{"formula": "LuNbO3", "sg": "Ima2", "xc": "DFT (r2SCAN)", "calculated Kane parameter E_p for the transition across the lowest direct bandgap [eV]": 1.16}
{"formula": "Cd2SiO4", "sg": "Pnma", "case": "gap: HSE06, wavelength: 420, thickness: 500", "xc": "DFT (r2SCAN)", "calculated Kane parameter E_p for the transition across the lowest direct bandgap [eV]": 0.00}
{"formula": "chalcopyrite GaAgSe2", "xc": "DFT (r2SCAN)", "calculated Kane parameter E_p for the transition across the lowest direct bandgap [eV]": 2.67}
{"formula": "Hf2Y2O7 pyrochlore", "case": "gap: own, wavelength: 589, thickness: 500", "xc": "DFT (r2SCAN)", "calculated Kane parameter E_p for the transition across the lowest direct bandgap [eV]": 0.15}
{"formula": "Y4O4S3", "sg": "Amm2", "xc": "DFT (r2SCAN)", "calculated Kane parameter E_p for the transition across the lowest direct bandgap [eV]": 0.00}